Calculated properties

1. BiOSe in I4/mmm, n-type conduction: HSE06 + spin-orbit coupling thermopower at 900 K for a doping level of 1e+18 cm⁻³ -380 uV/K, thermopower at 900 K for a doping level of 1e+19 cm⁻³ -406 uV/K, thermopower at 900 K for a doping level of 1e+20 cm⁻³ -222 uV/K, thermopower at 900 K for a doping level of 1e+21 cm⁻³ -74 uV/K
2. BaAg2SnSe4 in I222: r2SCAN and r2SCAN+rVV10 optical permittivity ε$_{opt}$ 7.19, lattice contribution to the permittivity ε$_{latt}$ 5.34, refraction index 2.68, birefringence Δn 0.309, R (below E$_g$) 0.209, electronic polarizability α$_e$ 35.7 Å³ per formula unit
3. Bi$_3$InO$_6$ in R$\bar{3}$, Bi$_{\mathrm{In}}$, 3b (0 0 0.5), allowed μ$_i$ giving the lowest defect E$_{form}$: r2SCAN with HSE06 band edges (remark: further charges may be stable) formation energy with the Fermi level at midgap 0.07 eV
4. BaGdO$_2$ in R$\bar{3}$m, V$_{\mathrm{O}}$[0], μ_O at the O-rich limit: r²SCAN defect formation energy 6.8 eV
5. TaS$_2$ (0001) [P6$_3$/mmc]/Zn$_2$V$_2$O$_7$ (110) [C2/m] stack: r2SCAN+rVV10 minimum distance across the interface d$_{min}$ 2.98 Å, dipole-induced potential shift at the interface -0.131 eV
6. Ag$_3$Au$_4$In in I4/mmm: r²SCAN absorption cross section per unit volume of a small sphere in water from 400 to 700 nm 28 μm²/μm³, absorption cross section per unit volume of a small sphere in water from 700 to 1350 nm 1.2 μm²/μm³
7. C$_{18}$H$_{32}$CuN$_2$O$_8$P$_2$ in P$\bar{1}$: r2SCAN+rVV10 N-site V$_{zz}$ -6.17 ×10²¹ V/m², asymmetry parameter of the electric field gradient at N 0.21, N quadrupolar coupling constant C$_Q$ (absolute value) 3.05 MHz, highest NQR transition frequency for N 2.45 MHz, Cu-site V$_{zz}$ -14.4 ×10²¹ V/m², asymmetry parameter of the electric field gradient at Cu 0.11
8. KBC in P$\bar{6}$m2: MN12-SX calculated energy band gap 0.6 eV
9. Cu2MgTiS4 in No. 121, praseodymium-for-copper substitution: HSE06 (remark: further charges may be stable; 4f levels left out) charge-state transition level (2+/1+) referenced to the VBM 1.09 eV, charge-state transition level (2+/1+) under the CBM 0.85 eV, charge-state transition level (1+/0) referenced to the VBM 1.41 eV, charge-state transition level (1+/0) under the CBM 0.53 eV
10. LaCeCu2Si2 in P-6m2, 2 + 2 superlattice: MACE-MPA-0 (machine-learned potential) G$_{Hill}$ 35.35 GPa, VRH Young's modulus 90.56 GPa, ν$_{VRH}$ 0.281, aggregate compressional wave velocity V$_P$ 4.337 km s⁻¹, polycrystalline transverse sound velocity 2.394 km s⁻¹, Debye temperature (elastic) 289.1 K
11. Ti$_4$Ni$_{15}$Cu in P4/mmm: r²SCAN 3d-projected local density of states at the Fermi level per eV per titanium atom 0.17, 3d-projected local density of states at the Fermi level per eV per nickel atom 0.32, 3d-projected local density of states at the Fermi level per eV per copper atom 0.34
12. Ca$_2$Ni$_3$CuGa$_4$ in P$\bar{4}$m2: r²SCAN Ni–Ga nearest-neighbor distance 2.35 Å, Cu–Ga nearest-neighbor distance 2.41 Å, Ca–Ni nearest-neighbor distance 3.12 Å
13. ThNiSn (110) [F$\bar{4}$3m]/SnO$_2$ (100) [P4$_2$/mnm] stack: r2SCAN+rVV10 ideal work of separation (W$_{sep}$) 2.63 J/m2, minimum distance across the interface d$_{min}$ 2.06 Å, dipole-induced potential shift at the interface -2.57 eV
14. Cs$_4$Cu$_4$Te$_3$Se in Cm, uniaxially strained by -3% along [100]: r²SCAN (remark: without LO-TO splitting) highest-frequency Γ mode without LO–TO splitting 304 cm-1
15. Sn4GeSe10 in C2/m, sheet, 1 layer: rVV10 CBM depth below vacuum 5.7 eV
16. Y3PBi2 in P-3m1: r²SCAN lattice parameter a 4.282 Å, unit-cell edge length c 10.72 Å, density ρ 6.984 g/cm^3, mean distance to the closest neighbouring atom 3.012 Å
17. Th2CuAuAl6 in P4mm: r²SCAN interband imaginary permittivity ε″ at 3 eV 20, interband imaginary permittivity ε″ at 5 eV 9.8
18. La3Pt2Zn2Ge4 in Immm: r²SCAN mean Bader basin volume V$_{Bader}$ of La 21.8 Å3, mean Bader basin volume V$_{Bader}$ of Pt 26.2 Å3, mean Bader basin volume V$_{Bader}$ of Zn 16.2 Å3, mean Bader basin volume V$_{Bader}$ of Ge 21.4 Å3
19. amorphous TiO2, Ga on Ti's site: HSE06 (remark: this method missed its lab check; a learned potential made the glass; only 3 of 6 sites gave a value) σ[ε$_{vert}$(0→-1) − E$_{VBM}$] over sites 0.22 eV
20. Sr$_3$Ga$_2$P$_4$ in Pnnm, hole carriers: HSE06 + spin-orbit coupling thermopower at 900 K for a doping level of 1e+18 cm⁻³ 602 uV/K, thermopower at 900 K for a doping level of 1e+19 cm⁻³ 412 uV/K, thermopower at 900 K for a doping level of 1e+20 cm⁻³ 223 uV/K, thermopower at 900 K for a doping level of 1e+21 cm⁻³ 80 uV/K
21. KCdFBrCl in Pm, ordering with Pm symmetry, 43% of pairs unlike: HSE06 calculated energy band gap 4.7 eV
22. NbCoNi$_2$Al$_4$ in P4/mmm: PET-OMat-S (machine-learned potential) lowest ω$_{opt}$(Γ) (< 0 if imaginary) 94.42 cm-1
23. Mg$_3$ZnO$_4$ in Pmmm, at p = 8 GPa: r2SCAN+rVV10 volume 9 Å3/atom
24. TlTcH2Cl8 in C2/m: r2SCAN+rVV10 average spin moment m$_s$ per Tc site including the moments it induces 2 Bohr magnetons
25. Na2InGaSe4 in Amm2: PBEsol (remark: without LO-TO splitting) highest-frequency Γ mode without LO–TO splitting 256 cm-1
26. CaPd$_6$Bi$_6$ in Immm: r²SCAN DOS at E$_F$ with SOC 0.47 per eV per atom
27. Hg$_4$SeS$_3$ in Pmn2$_1$, hole carriers: r2SCAN + spin-orbit coupling (remark: The undoped crystal's own electrons and holes change the coefficient by 10 μV/K or more up to 10¹⁹ per cm³ at 300 K, up to 10²⁰ at 600 K and up to 10²⁰ at 900 K, and the second set's often at heavier doping and lower temperature too. Those values, of which some even have their sign reversed, hang on the overlap, and on giving electrons and holes the same relaxation time. r2SCAN can close a real gap) peak relaxation-time-normalized power factor at 300 K with S at least 100 μV K⁻¹ in absolute value 7.4 ×10¹⁰ W/(m K² s)
28. Hf$_3$RhC in Cmcm: r²SCAN DOS at E$_F$ with SOC 0.89 per eV per atom, E$_{coh}$ (SOC) 7.00 eV per atom
29. IrSnS$_4$ in C2/m, two-dimensional (2D) nanosheet, 2-layer slab: rVV10 cleaving energy 0.5 J/m2
30. SrBaCaNSb in Pmmm: r2SCAN+D3(BJ)-ATM volume 28 Å3/atom
31. SrLa$_2$Ga$_4$ in Immm: r²SCAN interband imaginary permittivity ε″ at 0.5 eV 40, interband imaginary permittivity ε″ at 0.75 eV 37, interband imaginary permittivity ε″ at 1 eV 28, interband imaginary permittivity ε″ at 1.25 eV 23, interband imaginary permittivity ε″ at 1.5 eV 19, interband imaginary permittivity ε″ at 2 eV 19
32. MgCu$_6$Zn$_5$ in Cmmm: r²SCAN perceptual lightness L* 86, CIELAB a* 21, CIELAB yellow-blue coordinate b* 25, CIELAB chroma C* 33